Computed values

[PET-OMAD-S (machine-learned potential)] wurtzite boron phosphide (BP), at 16 GPa: standard entropy at 298.15 K = 20.30 J/(mol K); vs experiment: BP (zincblende, F-43m) at ambient pressure: standard entropy 26.8 J/(mol K) (298.15 K)